- Al2ZnGeN4 [I-42m]: first-order quasi-harmonic phonons in HSE06 (with r2SCAN's k-mesh correction) αL (directional avg., 300 K, HSE06) 3.5 ppm/K, HSE06 average coefficient of linear thermal expansion between 300 and 1000 K 5.1 ppm/K, thermodynamic Grüneisen parameter at 300 K calculated with the HSE06 hybrid functional 0.82, (∂P/∂T)_V at 300 K (HSE06) 2.04 MPa/K, B_Reuss at 300 K from HSE06 195.5 GPa, heat capacity at constant pressure at 300 K by HSE06 130.4 J/(mol K)
- Cu2Se [P43212]: r2SCAN, harmonic ratio of the frequencies just above and just below the lowest phonon gap in r2SCAN (1 for a gapless spectrum) 1.07, r2SCAN ZPE 24.8 meV per atom, r²SCAN-calculated S_vib at 298 K 118.2 J/(mol K) [experimental value: Cu2Se (α cubic, Fm-3m): standard entropy 133 J/(mol K)]
- La2Pd3Zn [Fmmm]: r2SCAN E above hull 40 meV per atom, E_coh per atom 4.37 eV atom⁻¹, DOS at EF 0.66 per eV per atom, bare electronic specific heat coefficient γ 9.36 mJ/(mol K²), ρ_calc 8.14 g/cm^3
- MnSrN2 [P21/c]: r2SCAN CV at 50 K 17.6 J/(mol K), CV at 100 K 39.2 J/(mol K), CV at 200 K 65.6 J/(mol K), CV at 298 K 79.6 J/(mol K), CV at 600 K 93.6 J/(mol K), CV at 1000 K 97.2 J/(mol K)
- G-La2Si2O7: r2SCAN S_vib(50 K) 18 J/(mol K), S_vib(100 K) 59 J/(mol K), S_vib(200 K) 143 J/(mol K), S_vib(298 K) 212 J/(mol K), S_vib(600 K) 366 J/(mol K), S_vib(1000 K) 496 J/(mol K)
- GaBa4I2Br [P2/m]: r2SCAN+rVV10 E above hull 17 meV per atom, E_coh per atom 3.46 eV atom⁻¹, DOS at EF 0.37 per eV per atom, bare electronic specific heat coefficient γ 7.04 mJ/(mol K²), ρ_calc 4.80 g/cm^3, ΔEf with SOC -1.409 eV atom⁻¹
- Sn4Au3Rb [P4/mmm]: a learned potential, harmonic, on a structure that the potential relaxed and DFT didn't first phononic band gap edge ratio from a machine-learned interatomic potential (upper/lower, 1 when there is no gap) 1, zero-point energy from a machine-learned potential 16.8 meV per atom, vibrational entropy at 298 K from a machine-learning potential 388.8 J/(mol K)
- AgFeSb6 [C2/m]: r2SCAN+rVV10 E above hull 95 meV per atom, E_coh per atom 3.01 eV atom⁻¹, DOS at EF 0.32 per eV per atom, bare electronic specific heat coefficient γ 6.00 mJ/(mol K²), ρ_calc 7.23 g/cm^3, ΔEf with SOC 0.097 eV atom⁻¹
- Ag2Mg7 [P-3m1]: r2SCAN, harmonic, at constant volume harmonic phonon specific heat Cph at 298 K using the r2SCAN functional 210.6 J/(mol K)
- RhCaAs [I41md]: r2SCAN E above hull 29 meV per atom, E_coh per atom 4.44 eV atom⁻¹, DOS at EF 0.51 per eV per atom, bare electronic specific heat coefficient γ 3.63 mJ/(mol K²), ρ_calc 5.78 g/cm^3
- SiC19 glass (2.289 g/cm3): r2SCAN+rVV10 (remark: a learned potential made the glass) vibrational entropy S_vib at 300 K 0.783 k_B per atom, ZPE 157 meV per atom
- CrNb2CN2 [Pm]: PBEsol+DMFT electronic heat capacity coefficient 9.066 mJ/(mol K²)
- α-RbN3: r2SCAN CV at 50 K 32.4 J/(mol K), CV at 100 K 53.6 J/(mol K), CV at 200 K 66.0 J/(mol K), CV at 298 K 72.8 J/(mol K), CV at 600 K 84.8 J/(mol K), CV at 1000 K 92.0 J/(mol K)
- Ga2Nb4N [Pbam]: r2SCAN E above hull 130 meV per atom, E_coh per atom 5.76 eV atom⁻¹, DOS at EF 0.42 per eV per atom, bare electronic specific heat coefficient γ 6.93 mJ/(mol K²), ρ_calc 7.93 g/cm^3
- amorphous Co65Ni20P15: r2SCAN (remark: a learned potential made the glass; some cells are partly ordered) vibrational entropy S_vib at 300 K 3.50 k_B per atom, ZPE 38.8 meV per atom
- NiTi2Sb2 [P63/mmc]: r2SCAN E above hull 168 meV per atom, E_coh per atom 4.26 eV atom⁻¹, DOS at EF 0.44 per eV per atom, bare electronic specific heat coefficient γ 5.15 mJ/(mol K²), ρ_calc 7.20 g/cm^3, ΔEf with SOC -0.431 eV atom⁻¹